Simulation summary

| formula | space group | method | result |
|---|---|---|---|
| BaMoO2S | P4/mmm, #123 | DFT (PBEsol) | cell volume (5 atoms) 79.50 Å³ |
| orthorhombic CrI2 | - | HSE06+D3 | cell volume (12 atoms) 417.7 Å³ |
| Rb2LiScCl6 | Fm-3m, #225 | HSE06 hybrid DFT | cell volume V (Z = 4) 1050 Å³ |
| eta-carbide W4Ni2C | - | r2SCAN meta-GGA | unit cell volume (Z = 16) 1422 Å³; volume per atom 12.70 Å³ |
| Sn2Pb2P2BrCl | P2/m, #10 | DFT (PBEsol) | unit cell volume (8 atoms) 213.6 Å³; volume per atom 26.69 Å³ |
| Sr2TiZrO6 | P4/mmm, #123 | DFT (PBEsol) | unit cell volume (10 atoms) 129.0 Å³ |
| Na2Li2BaP2 | R-3m, #166 | SG4 | volume of the conventional unit cell (hexagonal axes) 457.9 Å³; number of formula units Z 3 |
| ordered CdS0.5Se0.5 | Cm, #8 | DFT (PBE) | unit cell volume (24 atoms) 660.0 Å³ |
| Y2V2O3S3 | P-4m2, #115 | CHGNet 0.3.0 (machine-learned potential) | conventional cell volume 178.6 Å³; number of atoms in the cell 10; volume per atom 17.86 Å³ |
| Pt2AgCu3 | P4/mmm | HSE06 hybrid DFT | volume of the conventional unit cell 83.84 Å³; number of formula units Z 1 |
| Cs2CuNbSe4 | Fddd | DFT (PBE) | unit-cell volume (Z = 8) 2282 Å³; volume per atom 35.66 Å³ |
| LiRa2ReO6 | Fm-3m, #225 | revTPSS | volume of the unit cell (40 atoms) 565.1 Å³ |